First-principles data

r²SCAN predicts that Hf3Ir2CuAl3 [P-62m, hexagonal] has a bulk modulus of 170 GPa.

r2SCAN+rVV10 gives amorphous Ge45Te50Se5 (at.%) (remark: a learned potential made the glass) a harmonic heat capacity (500 K) of 0.246 J/(g K) and a harmonic heat capacity (600 K) of 0.246 J/(g K).

r²SCAN predicts that HoBi2O4I [P4/mmm] (at 300 K) has a cubic forces at classical thermal displacements percent of harmonic of 15, a four phonon percent of heat carrying phonons scattering of 12 and a tunnelling percent of conductivity of 4.

G0W0@r2SCAN gives V3C [Cmcm] a lifetime of electrons at 2 eV by G0W0 of 7.7 fs, an inelastic mean free path of electrons at 2 eV by G0W0 of 1.6 nm, an inelastic mean free path of electrons at 5 eV by G0W0 of 0.4 nm, a lifetime of holes at 2 eV by G0W0 of 4.9 fs and an inelastic mean free path of holes at 2 eV by G0W0 of 0.8 nm.

r2SCAN with HSE06 band edges predicts that H_i in BaHfN2 [P4/nmm, tetragonal] (growth conditions most conducive to defect formation) has a formation energy with Fermi level in mid gap of 0.31 eV.

HSE06 gives Ti4Ir3PtGe4 [P-43m, cubic] (remark: doubtful: it includes the strain energy of another functional's geometry) a formation energy of -0.85 eV/atom.

vdW-DF3-opt2 predicts that ordered AuCd0.5Zn0.5 [I4/mmm, tetragonal] has a density of states within about 0.2 eV of the Fermi level of 0.250 states/eV per atom and a mean Fermi velocity of 14.38 10⁵ m/s.

AM05 predicts that SrGaSb [Pnma, orthorhombic] has a density of states within about 0.4 eV of the Fermi level of 0.175 states/eV per atom.

r2SCAN+U predicts that the (01-12) facet of In3CrF6 [R-3, rhombohedral] (outermost layer In, subsurface F, from the bulk band edges) has a surface electron affinity of 3.32 eV.

r2SCAN+rVV10 predicts that Cs2Mg2Po3 [C2/m, monoclinic] has a volume of 42.6 Å³/atom.

r²SCAN predicts that Mg5CdS6 [C2/m, monoclinic] has a mean Bader basin volume (Mg) of 5.7 Å³, a mean Bader basin volume (Cd) of 15.6 Å³ and a mean Bader basin volume (S) of 28.9 Å³.

r²SCAN gives In_Al (next to 1 Au and 3 Ge) in CaAuAl4Ge2 [R-3m, rhombohedral] (site fraction 1/16) a lattice constant a of 4.202 Å, a lattice constant c of 32.16 Å, a mean distance from the doped site to its 4 nearest neighbours of 2.692 Å and a change in volume per atom of 1.132 %.